Formula & Symmetry & Case & Theory & Remark & Result \\
\hline
V$_{4}$Cr$_{3}$Co & #47 & - & r2SCAN & - & shear modulus 85.7 GPa; Young's modulus 212 GPa; Poisson ratio 0.24; density 6.98 g/cm³; hydrostatic bulk modulus 135 GPa; universal anisotropy index 0.51 \\
monoclinic BIT & - & substitutional F impurity at the O site (FO), under growth conditions most conducive to the defect, on the 2a site at (0.57, 0.46, 0.67) & r2SCAN with HSE06 band edges & further charges may be stable & formation energy with Fermi level in mid gap -0.27 eV \\
Sc$_{4}$RuCu$_{2}$ & #166 & - & r2SCAN & - & interband ε2 (3 eV) 11; interband ε2 (5 eV) 7.5 \\
Mo$_{5}$NbRh$_{2}$ & #115 & - & PBEsol & - & volume 15.2 Å³ per atom \\
YMgGa$_{6}$ & #123 & - & r2SCAN & - & states at the Fermi level 0.43 per eV per atom \\
Sc$_{6}$Co$_{3}$AsP$_{2}$ & #5 & pressure: 7.5 GPa & r2SCAN & - & density of states within about 0.4 eV of the Fermi level 0.620 states/eV per atom \\
C$_{9}$H$_{10}$CuN$_{6}$O & #2 & - & r2SCAN+rVV10 & - & magnetic moment 0.04 μB per atom \\
Sr$_{3}$Sb$_{5}$ & #2 & Mössbauer signal from 121Sb nuclei & r2SCAN+rVV10 & - & mean isomer shift against InSb -1.24 mm/s \\
fluoborite (Mg$_{3}$(BO$_{3}$)F$_{3}$) & - & substitutional Al impurity at the Mg site (AlMg), at the chemical potential limit most favorable to the defect & r2SCAN with HSE06 band edges & - & formation energy with Fermi level in mid gap -0.13 eV \\
IrPt$_{2}$PdSi$_{4}$ & #6 & uniaxial strain ∥ [001]: -2.4% & LDA & - & density of states within about 0.2 eV of the Fermi level 0.233 states/eV per atom \\
CaYRhPt & #216 & - & r2SCAN & - & states at Fermi level with spin-orbit coupling 0.36 per eV per atom; cohesive energy with spin-orbit coupling 4.98 eV/atom \\
Y$_{2}$Cu$_{2}$O$_{2}$TeSe & #99 & - & r2SCAN & - & static dielectric constant 18.8 \\
beta-trilithium tantalate & - & substitutional Mn impurity at the Li site (MnLi), 8f (0.18, 0.38, 0.36) & r2SCAN with HSE06 band edges & - & transition level above valence band (+3/+2) 2.19 eV; transition level below conduction band (+3/+2) 4.02 eV; transition level above valence band (+2/+1) 2.98 eV; transition level below conduction band (+2/+1) 3.23 eV; transition level above valence band (+1/0) 5.00 eV; transition level below conduction band (+1/0) 1.21 eV \\
Ca$_{4}$Sb$_{2}$O & #11 & - & r2SCAN+rVV10 & - & energy above hull 120 meV/atom; cohesive energy 4.23 eV/atom; density 3.61 g/cm³; formation energy with spin-orbit coupling -1.761 eV/atom \\
Mg$_{2}$Si$_{2}$AsP$_{3}$ & #5 & - & r2SCAN & - & distance to the next valence band 0.22 eV \\
Mg2OSe & Pmmn & N on Se's site, in the growth that favours it most & r2SCAN with HSE06 band edges & further charges may be stable & formation energy with Fermi level in mid gap 1.64 eV \\
Hf$_{2}$TaVGe$_{2}$ & #71 & - & r2SCAN & - & states at the Fermi level 0.41 per eV per atom \\
GdCu$_{16}$Cd$_{8}$Sn$_{7}$Te$_{23}$S$_{8}$I & #1 & - & r2SCAN+rVV10 & the magnetic order is undecided & magnetic moment 0.11 μB per atom \\
Rb$_{2}$MoAs$_{2}$O$_{9}$ & #2 & - & HSE06 & - & calculated band gap 4.25 eV \\
Cd$_{2}$Zn$_{3}$STe$_{4}$ & #160 & (11$\bar{2}$0) slab, 8.6 Å thin film & PET-OMAD-S (machine-learned potential) & - & surface energy 0.18 J/m² \\
LaAgIn & #44 & - & r2SCAN & - & permittivity at 633 nm (ε1) -3.4; permittivity at 633 nm (ε2) 20 \\
TiSnS3 & Pnma & at 300 K & r2SCAN+rVV10 & - & frequency below which heat is carried in 100 nm grains (50%) 62 cm-1; frequency below which heat is carried in 100 nm grains (90%) 170 cm-1 \\
RbTlPbF6 & P312 & - & r2SCAN & - & calculated least direct gap 3.65 eV; calculated band gap with spin-orbit coupling 3.57 eV \\
manganese(II) tantalate & #162 & - & r2SCAN+U & - & sizes of spin moments (with spin-orbit coupling, Mn) 4.34 μB \\
La2MgHfO6 & P21/c & at 300 K & r2SCAN & - & frequency below which heat is carried (50%) 48 cm-1; frequency below which heat is carried (90%) 151 cm-1 \\
NaYCoWO$_{6}$ & #4 & - & r2SCAN+U & - & Neel temperature 7.3 K; mean field temperature 11 K; Curie Weiss temperature -12 K; magnon bandwidth 2.2 meV; fastest magnon speed 1.4 km/s; slowest magnon speed 0.78 km/s \\
YTaFe$_{2}$ & #123 & - & r2SCAN & - & permittivity at 633 nm (ε1) 1.9; permittivity at 633 nm (ε2) 18 \\
W$_{3}$MoSe$_{2}$S$_{6}$ & #156 & - & r2SCAN+rVV10 & - & calculated band gap 0.75 eV \\
LaAg$_{2}$ & #63 & - & r2SCAN & - & interband ε2 (0.5 eV) 20; interband ε2 (0.75 eV) 23; interband ε2 (1 eV) 38; interband ε2 (1.25 eV) 33; interband ε2 (1.5 eV) 28; interband ε2 (2 eV) 17 \\
Ba$_{2}$SbAs$_{2}$ & #127 & - & r2SCAN+rVV10 & - & states at Fermi level with spin-orbit coupling 0.59 per eV per atom \\
SrCaTiNbO$_{6}$ & #216 & (210) slab & r2SCAN & - & surface energy 1.43 J/m² \\
Na2Mn2O3 & P43212 & - & r2SCAN+U & - & energy above hull 0.0 meV/atom; density 3.59 g/cm³ \\